Calculations on HfBe2 [P6/mmm] with r2SCAN yield an elastic constant (C11) of 262 GPa, an elastic constant (C12) of 35.1 GPa, an elastic constant (C13) of 90.2 GPa, an elastic constant (C33) of 229 GPa and an elastic constant (C44) of 142 GPa.